Computed values

Compound	Space group	Case	Theory	Remark	Result
Cu2BeSnSe4	I-4	electrons in the conduction band	r²SCAN with spin–orbit coupling	The undoped crystal's own electrons and holes change the coefficient by 10 μV/K or more up to 10¹⁸ per cm³ at 600 K and up to 10¹⁹ at 900 K, and the second set's often at heavier doping and lower temperature too. Those values hang on the gap, and on giving electrons and holes the same relaxation time. r2SCAN usually makes a gap too narrow. HSE06 gives these bands a gap of 1.12 eV	(PF/τ)_max (300 K) 4.9 ×10¹⁰ W/(m K² s); (PF/τ)_max (600 K) 14 ×10¹⁰ W/(m K² s); (PF/τ)_max (900 K) 25 ×10¹⁰ W/(m K² s)
CoZn6	Cmmm	-	DFT (r2SCAN)	-	worst-axis ρ0λ 33.7 ×10⁻¹⁶ Ω m²
(100) ordered Ga0.5Al0.5As0.5Sb0.5 surface	Pmm2	18.8 Å thick	DFT (r2SCAN)	-	theoretical band-gap energy 0.9 eV
Th2P2Se	P-3m1	-	DFT-PBEsol	-	c44 51.40 GPa; Voigt-Reuss-Hill Poisson ratio ν_VRH 0.364; longitudinal acoustic velocity (polycrystalline average) 3.936 km s⁻¹; transverse wave speed cT in a polycrystalline solid 1.818 km s⁻¹; Debye temperature ΘD from the average sound velocity 208.4 K
BiRuS	P21/c	-	DFT (r2SCAN)	-	square root of the a-axis mean-square displacement of Bi at 298 K 0.065 Å; r.m.s. amplitude of vibration of bismuth parallel to the b axis at 298 K 0.063 Å; rms displacement of Bi along c at 298 K 0.065 Å; square root of the a-axis mean-square displacement of Ru at 298 K 0.057 Å; r.m.s. amplitude of vibration of ruthenium parallel to the b axis at 298 K 0.057 Å; rms displacement of Ru along c at 298 K 0.057 Å
monoclinic Ca2Nb2O7	-	hole carriers	r²SCAN with spin–orbit coupling	The holes are so heavy that they may hop rather than move in bands, which the calculation assumes	(PF/τ)_max (300 K) 4.4 ×10¹⁰ W/(m K² s)
Sn4CGe3	P3m1	-	DFT (LDA)	doubtful	density of electronic states g(E) within roughly 0.2 eV on either side of the Fermi level 0.251 states/eV per atom
(001) Sr2Pb surface	Pnma	10.1 Å thick	r²SCAN+SOC	doubtful: it includes the strain energy of another functional's geometry	surface energy per unit area 0.5 J m⁻²
Be2PN3	Cmc2_1	silicon-on-nitrogen substitution, Wyckoff position 4a (0, 0.35, 0.86)	r²SCAN with HSE06 band edges	further charges may be stable	no-phonon line energy for hole trapping by the defect in charge state -1 3.76 eV
AlxGa1−xN (x = 0.1875)/In0.3125Al0.5Ga0.1875N interface on Al0.1875Ga0.8125N(10−10)	-	-	HSE06 with spin–orbit coupling	-	conduction band lineup (second layer measured from the first layer) -0.507 eV; theoretical bandgap of the first layer 3.62 eV; theoretical bandgap of the second layer 2.82 eV
SmCu2O4	C2/c	-	DFT (r2SCAN)	4f levels left out	E_above_hull 0.0 meV/atom; mass density 7.18 g cm⁻³; total magnetic moment without the 4f contribution 0.00 μB per formula unit
K3SmDy2S6	C2/m	-	r²SCAN+rVV10	-	DOS effective mass md* of the conduction band 1.4 m0; effective density of states at the conduction band edge at 300 K 4.1e+19 per cm³; ΔE to next CB 0.47 eV; effective mass (holes) 0.89 m0; m*_DOS,h 1.6 m0; NV (300 K) 5.3e+19 per cm³